Within DFT (r2SCAN), V7Ge in I4/mmm, No. 139 is found to have a cell volume (16 atoms) of 214.0 Å³.
Ir3Ti4 in P-1, No. 2 was studied in DFT (r2SCAN), where its conventional cell volume equals 209.0 Å³ and its number of atoms in the cell equals 14.
NbZrCO in P4/mmm, No. 123 was studied in SCAN+rVV10, where its unit cell volume (Z = 1) equals 46.42 Å³ and its volume per atom equals 11.61 Å³.
Within DFT (r2SCAN), AlAgY in Imm2, No. 44 is found to have a unit cell volume (Z = 4) of 258.1 Å³.
ZnSb2O3Br2 in P-1, No. 2 was studied in r2SCAN+rVV10, where its cell volume (16 atoms) equals 338.2 Å³.
Cd2MgSe3 in Imm2, No. 44 was studied in hybrid DFT (HSE06), where its volume of the conventional unit cell (12 atoms) equals 336.7 Å³ and its volume per atom equals 28.06 Å³.
Within DFT (r2SCAN), PtMg2Ca in Cmcm, No. 63 is found to have a cell volume V (Z = 4) of 362.7 Å³.
MnMo2Si2 in P4/mbm, No. 127 was studied in DFT (r2SCAN), where its cell volume equals 140.4 Å³, its number of atoms in the cell equals 10 and its volume per atom equals 14.04 Å³.
Fe3PtPdNi7 in Fmmm was studied in DFT (PBEsol), where its unit cell volume (96 atoms) equals 1101 Å³ and its volume per atom equals 11.47 Å³.
Within DFT (r2SCAN), Ni2HfMg in Fm-3m, No. 225 is found to have a unit-cell volume (Z = 4) of 234.3 Å³ and a volume per atom of 14.64 Å³.
Within DFT (r2SCAN), Fe2Mg2Se5 in C2/m, No. 12 is found to have a volume of the conventional unit cell of 773.6 Å³ and a number of atoms in the cell of 36.
Within DFT (PBEsol), Sb (antimony) in P6_3/mmc, No. 194 is found to have a unit cell volume of 57.45 Å³, a number of atoms in the cell of 2 and a volume per atom of 28.73 Å³.
CoHfBe2 in Fm-3m, No. 225 was studied in DFT (PBEsol), where its cell volume (16 atoms) equals 181.4 Å³ and its volume per atom equals 11.34 Å³.
Within DFT-LDA, AuInSb2 in P3m1, No. 156 is found to have a volume of the conventional unit cell of 120.8 Å³ and a number of formula units Z of 1.
InB2As3 in P-6m2, No. 187 was studied in optB88-vdW, where its volume of the unit cell (Z = 2) equals 237.6 Å³.
Mg5PbBi2 in R3m was studied in DFT (r2SCAN), where its cell volume (hexagonal axes, 24 atoms) equals 678.0 Å³.
GaAl3Sc4O12 in P-1, No. 2 was studied in MACE-MPA-0 (machine-learned potential), where its volume of the unit cell (20 atoms) equals 195.1 Å³ and its volume per atom equals 9.754 Å³.
Al2Cu2ZnTe6 in P1, No. 1 was studied in DFT (r2SCAN), where its conventional cell volume (Z = 1) equals 317.3 Å³.
AlNb8 in Fmmm, No. 69 was studied in hybrid DFT (HSE06), where its unit cell volume equals 634.5 Å³ and its number of formula units Z equals 4.
Within PBEsol+D3(BJ), Li5NI2 in Immm is found to have a unit cell volume of 304.2 Å³, a number of atoms in the cell of 16 and a volume per atom of 19.02 Å³.
Within SOGGA, Ge5Se5S in Cm, No. 8 is found to have a unit-cell volume (Z = 2) of 463.1 Å³ and a volume per atom of 21.05 Å³.
Within DFT (PBE), AgCl (silver chloride) in P6_3mc, No. 186 is found to have a unit cell volume (4 atoms) of 112.1 Å³.
Hf2Ti2O in P4/mmm was studied in rev-vdW-DF2, where its cell volume equals 79.90 Å³, its number of atoms in the cell equals 5 and its volume per atom equals 15.98 Å³.
Within vdW-DF3-opt1, AlCa3 in Pm-3m, No. 221 is found to have a unit cell volume (4 atoms) of 121.2 Å³ and a volume per atom of 30.30 Å³.